monoclinic AuAgTeS3 (P21/m, No. 11) by DFT-r2SCAN -> unit cell volume 280.3 Å³, number of formula units Z 2
Rb3SiH7 (P4/mbm) by DFT-PBEsol -> unit cell volume (22 atoms) 334.3 Å³
monoclinic Pt2PdCa2 (C2/c, No. 15) by DFT-r2SCAN -> unit cell volume 415.6 Å³, number of atoms in the cell 20
hexagonal PtCaP (P-6m2, No. 187) by DFT-r2SCAN -> volume of the conventional unit cell (Z = 1) 59.76 Å³
B8NAs4Sb3 (P3m1) by DFT (LDA) -> unit cell volume 223.5 Å³, number of formula units Z 1
layered LiVO2 (R-3m) by vdW-DF3-opt2 -> unit cell volume (hexagonal axes, 12 atoms) 102.4 Å³, volume per atom 8.530 Å³
tetragonal ordered Hg0.5Zn0.5SnO2 (P4mm, No. 99) by optB88-vdW -> unit cell volume (8 atoms) 144.2 Å³
Ra2Ca2Bi2O (Imm2) by r2SCAN+rVV10 -> unit cell volume 479.1 Å³, number of atoms in the cell 14